Calculated properties

formula, space group, case, method, remark, result
Ge2 S4 Si1, P2_1/c, "native silicon interstitial, growth conditions giving the lowest defect formation energy", r2SCAN+rVV10 with HSE06 band edges, further charges may be stable, "formation energy (charge +2, Fermi level at VBM) -0.45 eV; formation energy (charge +1, Fermi level at VBM) 1.26 eV; formation energy (charge 0, Fermi level at VBM) 2.53 eV; formation energy (charge -1, Fermi level at VBM) 4.49 eV; formation energy (charge -2, Fermi level at VBM) 6.16 eV"
Mg4SnO5, P4mm, -, r2SCAN+rVV10, -, net magnetization 0.0 μ_B/atom
Se6 Ta1 Zr2, C2/m, -, r2SCAN+rVV10, -, width of the hyperbolic frequency range 0.36 eV; mean interband ε″ (800–2500 nm) 3.5
Al1 Nb1 O8 Sc1 Ta1, Cm, -, r2SCAN, -, cell volume per atom 13 Å³/atom
N2 Ti1 V1, P4/mmm, -, r2SCAN, -, maximum sphere-projected spin moment 1.44 μ_B
LuAsO4, I41/amd, start: r²SCAN, G0W0@r2SCAN, -, minimum direct band gap E_g (G0W0 on r2SCAN) 7.09 eV; r2SCAN-based G0W0 direct–fundamental gap difference 0.05 eV
AgNi2Cl6, P-31m, -, HSE06, -, computed band gap 0.0 eV
Ba2BiCu4O8, Cmmm, -, r2SCAN, -, total DOS at the Fermi energy calculated with SOC 0.14 per eV per atom